Simulation summary

Cu2GeS4 (#121) was studied in DFT (PBEsol), where its frequency of the lowest Γ-point optical mode (negative values denote imaginary frequencies) equals 99.85 cm^-1.

the PdSi2 (100) surface (#64) (half a plane of Pd termination above 2 Si) was studied in DFT (r2SCAN), where its WF equals 4.50 eV.

Within DFT (r2SCAN), Zr4CoRu3 (#123) is found to have a ΔHf of -0.61 eV per atom.

Cs2RbSr2Cl7 (I4/mmm) was studied in hybrid DFT (HSE06), where its calculated band gap equals 6.18 eV.

Within DFT (r2SCAN), LaCmV2O8 (#119) is found to have an E_hull of 5 meV per atom, a cohesive energy Ec of 6.54 eV per atom, a density ρ of 5.79 g/cm^3, a total magnetic moment of 7 μB per formula unit and a formation energy with SOC of -3.217 eV per atom.

Within PET-OMat-S (machine-learned potential), Ga3BP3As (#38) is found to have a frequency of the lowest Γ-point optical mode (negative values denote imaginary frequencies) of 69.88 cm^-1.

Cs2KMoBrF5 (I4mm) (-1.5% biaxial strain in the (001) plane) was studied in CHGNet 0.3.0+D3(BJ) (machine-learned potential), where its frequency of the lowest Γ-point optical mode (negative values denote imaginary frequencies) equals 38.65 cm^-1.

Within DFT (r2SCAN), CuSeS (#198) is found to have an optical absorption per unit volume of a small spherical particle in water between 400 and 700 nm of 12 μm²/μm³ and an optical absorption per unit volume of a small spherical particle in water between 700 and 1350 nm of 21 μm²/μm³.

Within DFT (PBEsol), MnRhPtGa (F-43m) is found to have a DOS within ~0.2 eV of EF of 0.547 states/eV per atom, a mean Fermi velocity ⟨vF⟩ of 4.236 10⁵ m/s, a spin polarization ratio near the Fermi energy of -17.01 % and a largest on-site spin moment of 3.718 Bohr magnetons.

Within DFT (r2SCAN), Ta4GaAlC2 (#187) is found to have a rigidity modulus of 126 GPa and a tensile modulus of 316 GPa.

Within a photodiode's simulation (drift-diffusion, with HSE06's gap and AMSET on r2SCAN's bands), Cs4In2S5 (#2) is found to have a photodiode 3 dB bandwidth of 0.03 GHz, a bandwidth-efficiency product of 0.03 GHz, a saturation photocurrent per unit area of 7.4 A/cm² and a quantum efficiency η at λ = 355 nm of 87 %.

PbTi3O7 (P21/m) was studied in GW (G0W0 from r2SCAN), where its calculated direct band gap equals 4.08 eV, its quasiparticle renormalization factor Z at the VBM equals 0.75, its Z(CBM) equals 0.73, its calculated electronic band gap Eg with SOC included equals 3.71 eV and its calculated minimum direct band gap with spin-orbit coupling equals 4.08 eV.

Cs2PaBr6 (Fm-3m) was studied in r2SCAN+rVV10, where its protactinium site moment equals 0.96 Bohr magnetons.

Within r2SCAN with HSE06 band edges, Si on Ti's site in Ti2O(PO4)2 (P-1) (site 2i at 0.14 0.38 0.31) is found to have a zero-phonon energy for electron capture at a centre of charge +1 of 3.60 eV, a relaxation energy for electron capture in charge state +1 of 1.35 eV, an average phonon energy ⟨ħω⟩ for electron trapping at a defect of charge +1 of 74 meV, a HR factor S, lower limit (e⁻ capture, charge state +1) of 18.2, a classical ΔEb for nonradiative electron capture at charge +1 of 0.94 eV and a photoluminescence peak energy for radiative recombination of a conduction-band electron with the defect in charge state +1 of 2.25 eV.

Within hybrid DFT (HSE06), Li2ZnGeSe4 (#121) is found to have a calculated band gap of 2.29 eV. In the lab, Li2ZnGeSe4 (monoclinic, Pc) shows a band gap of 1.86 eV.

Within r2SCAN+rVV10, K2CuNbSe4 (#70) is found to have a distance between the nearest niobium and selenium atoms of 2.41 Å, a distance between the nearest copper and selenium atoms of 2.44 Å and a distance between the nearest potassium and selenium atoms of 3.45 Å.

Ba3Au2Al2 (#71) was studied in DFT (r2SCAN), where its density of states at the Fermi level with spin-orbit coupling equals 0.60 per eV per atom.

Within DFT (PBEsol), a neutral iron vacancy (V_Fe) in TiFeCoGa (#216) (32-atom supercell, referenced to the pure elements) is found to have an energy of formation of 0.97 eV.

Ti2PtNiAl2 (#187) was studied in EAM (force field), where its c44 equals 10.97 GPa, its Poisson's ratio νH in the Hill approximation equals 0.401, its polycrystalline longitudinal sound velocity equals 4.276 km s⁻¹, its transverse wave speed cT in a polycrystalline solid equals 1.739 km s⁻¹ and its Debye temperature derived from elastic moduli equals 233.4 K.

amorphous Zr21.4Bi14.3O64.3 was studied in r2SCAN+rVV10 (remark: a learned potential made the glass), where its Cahill-Pohl lower limit to the thermal conductivity at room temperature equals 0.75 W/m-K, its high-temperature limit of the Cahill-Pohl minimum thermal conductivity equals 0.81 W/m-K, its compressional wave velocity equals 4.17 km s⁻¹ and its shear sound velocity equals 2.22 km s⁻¹.

Ba2AuN2 (C2/c) was studied in DFT (r2SCAN), where its density of states at the Fermi level with spin-orbit coupling equals 0.49 per eV per atom.

a film of cubic AlAs(100) on tetragonal Ga2AsP(001) [zincblende (100)], lattice match 4 was studied in r2SCAN+rVV10, where its min. cross-interface atomic distance equals 2.37 Å and its dipole at the interface equals -0.11 eV.

Within HSE06 + spin-orbit coupling, CB electrons in BaNbVO6 (#143) (remark: The electrons are so heavy that they may hop rather than move in bands, which the calculation assumes) is found to have a Seebeck coefficient at 600 K and a carrier concentration of 1e+18 cm⁻³ of -853 uV/K, a Seebeck coefficient at 600 K and a carrier concentration of 1e+19 cm⁻³ of -654 uV/K, a Seebeck coefficient at 600 K and a carrier concentration of 1e+20 cm⁻³ of -456 uV/K and a Seebeck coefficient at 600 K and a carrier concentration of 1e+21 cm⁻³ of -258 uV/K.

Interstitial Se in coesite (SiO2) (C2/c) was studied in the study of a defect (r2SCAN, against HSE06's band edges), where its formation energy of the defect with the Fermi level at mid-gap, under growth conditions that favour it equals 5.66 eV and its midgap interstitial formation energy E_form relative to the elemental phase equals 5.66 eV.

A calcium vacancy (V_Ca) in SrCa2P2 (#164) was studied in r2SCAN+rVV10 with HSE06 band edges, where its spectral width of the emission at room temperature (e⁻ capture, initial q = +2) equals 0.31 eV.

Pd3Pt2Au4 (#12) was studied in DFT (r2SCAN), where its Bader partial charge averaged over Pd sites equals 0.09 e, its Bader partial charge averaged over Pt sites equals -0.12 e and its Bader partial charge averaged over Au sites equals -0.01 e.

Within r2SCAN+rVV10 shifted to the HSE06 gap, Ba3InSb3 (#62) is found to have a calculated E_onset − Eg of 0.35 eV, a direct-transition absorption onset at α = 10 × 10⁴ cm⁻¹ of 1.81 eV, a direct absorption coefficient at 589 nm of 21 per μm and an ideal solar cell efficiency η (thickness L = 0.5 μm, direct absorption) of 16.3 %.

MgGeP2 (#122) (uniaxial strain ε = +2.4% along [001]) was studied in TASK, where its calculated minimum vertical band gap equals 2.541 eV. In experiments on unstrained MgGeP2 (sphalerite, F-43m), the band gap is 2.0 eV.

Within DFT (r2SCAN), Ca4La (R-3m) is found to have a logarithmic volume derivative of the magnetic moment of 0.55 and an incompressibility K of 19.2 GPa.

The 4f core orbital of bismuth in BiFeO3 (#160) (reference: bismuth, in space group 166) was studied in DFT (r2SCAN), where its core-level binding energy referenced to the VBM equals 157.63 eV, its chemical shift of the core level equals 0.63 eV, its initial-state shift equals -0.45 eV and its core-hole screening contribution to the binding energy shift equals 1.08 eV.

Within DFT (r2SCAN), full-Heusler Ru2TaGa is found to have a colour parameter L* of 77, a CIELAB a* of -1, a b* of 0.00 and a chroma C* of 1.

Within DFT (r2SCAN), a dilute Hf impurity in D019 WCo3 (remark: it replaces W) is found to have an enthalpy of dissolution per solute atom at saturation of 0.39 eV and a volume difference relative to the pure host of 4.6 Å³ per solute atom.